According to PBEsol on HSE06 bands + spin-orbit coupling, Li$_{2}$BaAsP in I4mm, No. 107 has a 300 K electron mobility averaged over x, y and z of 79.61 cm² V⁻¹ s⁻¹, a basal-plane electron mobility at 300 K of 57.25 cm² V⁻¹ s⁻¹, a c-axis electron mobility at 300 K of 124.3 cm² V⁻¹ s⁻¹, an orientation-averaged mobility of holes at 300 K of 42.75 cm² V⁻¹ s⁻¹, a hole mobility perpendicular to the c axis at 300 K of 34.09 cm² V⁻¹ s⁻¹ and an out-of-plane (c-axis) hole mobility at 300 K of 60.07 cm² V⁻¹ s⁻¹.
At the PBEsol on HSE06 bands + spin-orbit coupling level, ScGaAlN$_{3}$ in Imm2, No. 44 shows a 300 K electron mobility averaged over x, y and z of 145.1 cm² V⁻¹ s⁻¹, an electron mobility μ$_{n}$ (avg. in strained plane, T = 300 K) of 109.0 cm² V⁻¹ s⁻¹, an electron mobility perpendicular to the strained plane at 300 K of 217.3 cm² V⁻¹ s⁻¹, an orientation-averaged mobility of holes at 300 K of 104.6 cm² V⁻¹ s⁻¹, a mean μ$_{p}$ within the strained plane at T = 300 K of 122.6 cm² V⁻¹ s⁻¹ and an out-of-plane hole mobility at 300 K (normal to the strain plane) of 68.73 cm² V⁻¹ s⁻¹.
According to PBEsol on HSE06 bands + spin-orbit coupling, Li$_{4}$SrP$_{2}$ in R-3m, No. 166 has a 300 K electron mobility averaged over x, y and z of 67.77 cm² V⁻¹ s⁻¹, a basal-plane electron mobility at 300 K of 58.61 cm² V⁻¹ s⁻¹, a c-axis electron mobility at 300 K of 86.09 cm² V⁻¹ s⁻¹, an orientation-averaged mobility of holes at 300 K of 47.37 cm² V⁻¹ s⁻¹, a hole mobility perpendicular to the c axis at 300 K of 58.41 cm² V⁻¹ s⁻¹ and an out-of-plane (c-axis) hole mobility at 300 K of 25.27 cm² V⁻¹ s⁻¹.
According to PBEsol on HSE06 bands + spin-orbit coupling, 1T-hafnium disulfide (+2% uniaxial strain along [1-100]) has a 300 K electron mobility averaged over x, y and z of 27.34 cm² V⁻¹ s⁻¹, a μ$_{n}$ (∥ stress, 300 K) of 19.33 cm² V⁻¹ s⁻¹, an average μ$_{e}$ perpendicular to the stress direction at T = 300 K of 31.35 cm² V⁻¹ s⁻¹, an orientation-averaged mobility of holes at 300 K of 20.91 cm² V⁻¹ s⁻¹, a longitudinal hole mobility μ$_{h}$ (along the stress, T = 300 K) of 8.954 cm² V⁻¹ s⁻¹ and a μ$_{p}$ (⊥ stress, avg., 300 K) of 26.89 cm² V⁻¹ s⁻¹.
According to PBEsol on HSE06 bands + spin-orbit coupling, chalcopyrite magnesium silicon nitride (+2% biaxial strain in the (001) plane) has a 300 K electron mobility averaged over x, y and z of 227.1 cm² V⁻¹ s⁻¹, an electron mobility μ$_{n}$ (avg. in strained plane, T = 300 K) of 232.2 cm² V⁻¹ s⁻¹ and an electron mobility perpendicular to the strained plane at 300 K of 217.0 cm² V⁻¹ s⁻¹.
According to PBEsol on HSE06 bands + spin-orbit coupling, CdInPSe in R3m, No. 160 has a 300 K electron mobility averaged over x, y and z of 1858 cm² V⁻¹ s⁻¹, a basal-plane electron mobility at 300 K of 1923 cm² V⁻¹ s⁻¹, a c-axis electron mobility at 300 K of 1726 cm² V⁻¹ s⁻¹, a μ$_{n}$ (∥ stress, 300 K) of 1726 cm² V⁻¹ s⁻¹, an average μ$_{e}$ perpendicular to the stress direction at T = 300 K of 1923 cm² V⁻¹ s⁻¹ and an orientation-averaged mobility of holes at 300 K of 104.0 cm² V⁻¹ s⁻¹.
According to PBEsol on HSE06 bands + spin-orbit coupling, GeSi$_{7}$ in I-42m, No. 121 (+2% biaxial strain in the (001) plane) (remark: doubtful) has a 300 K electron mobility averaged over x, y and z of 2078 cm² V⁻¹ s⁻¹, an electron mobility μ$_{n}$ (avg. in strained plane, T = 300 K) of 2887 cm² V⁻¹ s⁻¹, an electron mobility perpendicular to the strained plane at 300 K of 461.0 cm² V⁻¹ s⁻¹, an orientation-averaged mobility of holes at 300 K of 6032 cm² V⁻¹ s⁻¹, a mean μ$_{p}$ within the strained plane at T = 300 K of 5528 cm² V⁻¹ s⁻¹ and an out-of-plane hole mobility at 300 K (normal to the strain plane) of 7038 cm² V⁻¹ s⁻¹.
At the PBEsol on HSE06 bands + spin-orbit coupling level, HfGeO4 in Cmmm (+1% biaxial strain in the (001) plane) shows a 300 K electron mobility averaged over x, y and z of 208.7 cm² V⁻¹ s⁻¹, an electron mobility μ$_{n}$ (avg. in strained plane, T = 300 K) of 174.3 cm² V⁻¹ s⁻¹ and an electron mobility perpendicular to the strained plane at 300 K of 277.5 cm² V⁻¹ s⁻¹.
According to PBEsol on HSE06 bands + spin-orbit coupling, BaPbTe$_{2}$ in R3m, No. 160 has a 300 K electron mobility averaged over x, y and z of 91.78 cm² V⁻¹ s⁻¹, a basal-plane electron mobility at 300 K of 118.2 cm² V⁻¹ s⁻¹ and a c-axis electron mobility at 300 K of 38.89 cm² V⁻¹ s⁻¹.